Q: What does BEEF-vdW give for Zn4P6N12O (I-43m)?
A: The unit-cell volume is 531.4 Å³ and the number of formula units Z is 2.

Task: estimate the PBE result for Ruddlesden-Popper Ba2SnO4 (I4/mmm).
Answer: unit cell volume (14 atoms) 236.6 Å³

Task: estimate the r²SCAN+U result for ScCrV$_{2}$O$_{6}$ (R3).
Answer: cell volume V (hexagonal axes, Z = 3) 312.0 Å³

Q: What does r²SCAN+rVV10 give for Cs$_{2}$Na$_{2}$NpS$_{4}$ (C2/m)?
A: The unit-cell volume is 511.4 Å³ and the number of atoms in the cell is 18.

Q: What does r2SCAN give for Cd$_{5}$MgS$_{5}$Se (P31m)?
A: The cell volume (12 atoms) is 305.8 Å³ and the volume per atom is 25.48 Å³.

Task: estimate the r2SCAN result for Rh$_{4}$Ge$_{3}$Te$_{5}$ (R3).
Answer: conventional cell volume (hexagonal axes) 742.7 Å³ and number of atoms in the cell 36

Task: estimate the r²SCAN+U+rVV10 result for Cr$_{2}$VF$_{6}$ (P4$_{2}$/mnm).
Answer: cell volume V 232.7 Å³ and number of atoms in the cell 18

Q: What does PBEsol give for LiMnAs (P4/nmm) (remark: not the ground state)?
A: The unit cell volume is 89.68 Å³ and the number of atoms in the cell is 6.

Task: estimate the r²SCAN+rVV10 result for Ba2YAg5Se6 (C2/m).
Answer: unit cell volume 707.8 Å³ and number of formula units Z 2

Task: estimate the r2SCAN result for Cs$_{2}$Hg$_{2}$Br$_{2}$ICl$_{3}$ (Pm).
Answer: unit cell volume 408.8 Å³, number of formula units Z 1 and volume per atom 40.88 Å³

Q: What does PBE give for Cs$_{2}$PtTe$_{2}$ (Immm)?
A: The unit cell volume (Z = 2) is 396.9 Å³.

Task: estimate the PBE result for W4CoAl7 (Imm2).
Answer: volume of the unit cell 357.1 Å³ and number of formula units Z 2